Within r2SCAN meta-GGA, Sr3PdZn (No. 11) is found to have a V/N of 34.9 Å³ per atom.
La3Tl (Pm-3m) was studied in r2SCAN meta-GGA, where its L* value equals 85, its a* equals -3, its CIELAB b* equals 4 and its chroma (C*ab) equals 5.
Rb2Mn2USe6 (No. 12) was studied in r2SCAN+rVV10, where its U 5f-band center vs. EF (occupied states) equals -1.17 eV, its number of electrons in occupied 4p states per Se atom equals 4.7 and its Se 4p-band center vs. EF (occupied states) equals -2.60 eV.
Within r2SCAN meta-GGA, Sr2PdGa3Sn4 (P-4m2) is found to have a mean net atomic charge of Sr from Bader analysis of 1.42 e, a mean net atomic charge of Pd from Bader analysis of -0.88 e, a mean net atomic charge of Ga from Bader analysis of -0.29 e and a mean net atomic charge of Sn from Bader analysis of -0.28 e.
Mobile electrons in Sc2SiO4(CO3) (No. 2) was studied in r2SCAN+SOC, where its maximum power factor divided by relaxation time at room temperature equals 11 ×10¹⁰ W/(m K² s), its maximum power factor divided by relaxation time at 600 K equals 12 ×10¹⁰ W/(m K² s) and its maximum power factor divided by relaxation time at 900 K equals 12 ×10¹⁰ W/(m K² s).
Within HSE06 hybrid DFT, the (011) surface of Ho2Cu(SO4)2(TeO3)2 (P-1) (ending in half a plane of O over half a plane of S2O2, O, half a plane of O and Ho, from the bulk band edges) (remark: 4f levels left out) is found to have a CBM depth below vacuum of 5.89 eV.
Within r2SCAN meta-GGA, CsBeF3 (Pnma) is found to have an electron Fröhlich coupling constant of 5.02, a polaron binding energy E_pol (electron) of 174 meV, a polaron mass for electrons of 2.1 m0 and an effective LO phonon energy ħω_LO of 32 meV.
Within HSE12s+SOC, CaLiYIn (No. 216) (constrained to the CaLiScIn lattice) is found to have an average DOS within approximately ±0.2 eV of the Fermi level of 0.504 states/eV per atom and a mean Fermi speed of 4.407 10⁵ m/s.
PdSnAs (No. 14) was studied in r2SCAN meta-GGA, where its elastic stiffness constant C44 equals 70.3 GPa, its elastic stiffness constant C55 equals 68.1 GPa, its elastic stiffness constant C66 equals 25.9 GPa, its elastic stiffness constant C15 equals 3.7 GPa, its elastic stiffness constant C25 equals -0.4 GPa and its elastic stiffness constant C35 equals -4.1 GPa.
Within r2SCAN meta-GGA, SrRhGa2 (Cmcm) is found to have a bulk resistivity times mean free path along the axis where the product is largest of 25.4 ×10⁻¹⁶ Ω m².
InFeRh4Al2 (No. 123) was studied in r2SCAN meta-GGA (remark: not the ground state), where its heat of formation equals -0.72 eV atom⁻¹.
Sr5AgZn2 (I4/mcm) was studied in r2SCAN meta-GGA, where its electron population outside the atomic regions per formula unit equals 0.15.
Within r2SCAN with HSE06 band edges, a Na-on-B substitution in Al7BN8 (No. 8) (remark: further charges may be stable) is found to have a number of singly occupied orbitals in the 0 charge state of 0.00, a number of singly occupied orbitals in the -1 charge state of 1 and a number of singly occupied orbitals in the -2 charge state of 0.00.
Cr5B2P (No. 140) was studied in r2SCAN meta-GGA, where its boron electric field gradient (Vzz) equals 0.29 ×10²¹ V/m², its EFG asymmetry (B) equals 0.31, its absolute value of eQV_zz/h at the boron nucleus equals 0.284 MHz, its B NQR frequency ν_NQR (highest line) equals 0.144 MHz, its phosphorus electric field gradient (Vzz) equals 3.02 ×10²¹ V/m² and its EFG asymmetry (P) equals 0.00.
Within r2SCAN meta-GGA, Cu2CdGeTe2S2 (No. 42) is found to have a B0 of 61 GPa.
Within r2SCAN+rVV10, ThSe2Cl2 (No. 12) is found to have a theoretical direct gap Eg^dir of 1.39 eV and a theoretical Eg^SOC of 1.26 eV.
In6P4AsSb (No. 156) was studied in DFT-LDA (remark: doubtful: it includes the strain energy of another functional's geometry), where its heat of formation equals -0.16 eV atom⁻¹.
Within r2SCAN meta-GGA, Eu5(BO3)3Cl (C2221) is found to have an elastic stiffness constant C44 of 26.0 GPa, an elastic stiffness constant C55 of 13.4 GPa and an elastic stiffness constant C66 of 29.3 GPa.
MgBeSiO4 (No. 62) was studied in r2SCAN meta-GGA, where its V/N equals 9.9 Å³ per atom.
Within r2SCAN+U, Ca2CrSbO6 (P21/c) is found to have a root-mean-square displacement of Ca along one axis at 298 K of 0.077 Å, a root-mean-square displacement of Cr along one axis at 298 K of 0.054 Å, a root-mean-square displacement of Sb along one axis at 298 K of 0.049 Å and a root-mean-square displacement of O along one axis at 298 K of 0.076 Å.
Within r2SCAN, from the Fermi surface, Pr2Co3Al9 (No. 63) is found to have a ⟨ħω_p⟩ of 2.49 eV.
Within r2SCAN and HSE06, La2MnZrS6 (No. 14) is found to have a frequency of the strongest IR mode of 126 cm-1, an intensity of the strongest IR band of 954 km/mol, a ΣI_IR of 7338 km/mol and a frequency of the highest polar LO mode of 363 cm-1.
CsRbFeBr4 (P-1) was studied in r2SCAN+U+rVV10, where its ΔE_hull equals 21 meV/atom and its density ρ equals 3.95 g/cm3.
La3PdAu2Hg2In (Amm2) was studied in r2SCAN meta-GGA, where its 5d-projected local density of states at the Fermi level per eV per lanthanum atom equals 0.99, its 4f-projected local density of states at the Fermi level per eV per lanthanum atom equals 0.13, its 4d-projected local density of states at the Fermi level per eV per palladium atom equals 0.18, its 5d-projected local density of states at the Fermi level per eV per gold atom equals 0.052, its 5d-projected local density of states at the Fermi level per eV per mercury atom equals 0.017 and its 5s-projected local density of states at the Fermi level per eV per indium atom equals 0.054.
SmBS3 (100) (No. 33) (top layer half a layer of S, then Sm, B, S, S, S, S, B, Sm and 2 S) was studied in r2SCAN meta-GGA, where its surface energy γ equals 0.44 J m⁻².
Within HSE06 hybrid DFT, C13H15AlN2 (No. 2) is found to have a theoretical band-gap energy of 2.84 eV.
Within r2SCAN+rVV10, Fd-3m LaPt2(111) on R-3m Pt2Te3(0001) is found to have a work of separation (WoS) of 1.58 J m⁻², a minimum distance across the interface d_min of 2.50 Å and a V_CPD of -0.664 eV.
Within r2SCAN meta-GGA, CaMg6In2 (No. 123) is found to have an ε1 at 633 nm of -24 and a dielectric loss factor ε″ at 633 nm wavelength of 19.
Within HSE06 hybrid DFT, a F-on-Te substitution in Sc2Te3 (No. 70) (Wyckoff 16e, x = 0.38, y = 0.12, z = 0.12) is found to have a trap level Et − Ev (1+/0) of 0.61 eV and a trap depth Ec − Et (1+/0) of 0.00 eV.
Within r2SCAN, from the Fermi surface, Ni4GeSi7 (No. 215) is found to have a ⟨ħω_p⟩ of 4.75 eV.
Within r2SCAN meta-GGA, La2CuAlSe5 (Cmc21) is found to have an elastic stiffness constant C11 of 135 GPa, an elastic stiffness constant C12 of 50.4 GPa, an elastic stiffness constant C13 of 46.8 GPa, an elastic stiffness constant C22 of 81.7 GPa, an elastic stiffness constant C23 of 37.5 GPa and an elastic stiffness constant C33 of 103 GPa.
SrZrO3 (No. 167) was studied in r2SCAN meta-GGA, where its number of electrons in occupied 4d states per Zr atom equals 1.8, its occupied Zr 4d band center relative to the valence band maximum equals -2.66 eV, its number of electrons in occupied 2p states per O atom equals 5.1 and its occupied O 2p band center relative to the valence band maximum equals -1.58 eV.